We ran DFT-HSE06 on O4RuTi (space group Cmmm) (remark: other calculations of this phase find no net moment) and found that its magnetic moment is 2.00 μB/formula unit.
When B8CrTi (space group Pmmm) is calculated with DFT-r2SCAN, the magnetic moment per formula unit is 0.00 μB.
We ran DFT-PBE on CrB-type GaLa and found that its total spin moment is 0.00 μB per formula unit.
When HfRhCoGa (space group F-43m) is calculated with rMS-RPBEl (remark: other calculations of this phase find no net moment), the net moment per formula unit is 1.00 μB.
When NdInOSe2 (space group P4/nmm) is calculated with PBEsol+SOC (remark: another spin order may be lower), the net magnetic moment is 2.88 μB per formula unit.
We ran DFT-r2SCAN on Te8Ti5 (space group C2/m) and found that its magnetic moment per formula unit is 0.00 μB.
We ran DFT-r2SCAN on RbSnGe2As3 (space group Pnma) and found that its total magnetization is 0.00 μB per formula unit.
When HfMo2O5 (space group P21/c) is calculated with DFT-r2SCAN, the magnetic moment is 0.00 μB/formula unit.
When Al2BaTe4 (space group P4/nbm) is calculated with r2SCAN+rVV10, the total spin moment is 0.00 μB per formula unit.
When Ga2Li2S4SiTe2 (space group I-42d) is calculated with DFT-r2SCAN, the magnetic moment is 0.00 μB/formula unit.
When hexagonal BaTiO3 (space group P63/mmc) is calculated with r2SCAN+rVV10, the magnetic moment is 0.00 μB/formula unit.
We ran DFT-r2SCAN on Ca3N2NiO (space group P4/mmm) (remark: not the ground state) and found that its magnetic moment is 2.00 μB/formula unit.